Simulation summary

Task: estimate the r²SCAN+rVV10 result for AgAuC4S4O12F12 (space group C2/c).
Answer: layer electron affinity 5.82 eV, layer thickness between outermost nuclei 9.00 Å, layer spacing in the crystal 10.60 Å and shortest contact between layers 2.81 Å

Q: What does r²SCAN+rVV10 give for InTeCl (indium telluride chloride) (space group P21/c)?
A: The layer electron affinity is 4.10 eV, the layer thickness between outermost nuclei is 6.08 Å, the layer spacing in the crystal is 7.39 Å and the shortest contact between layers is 3.56 Å.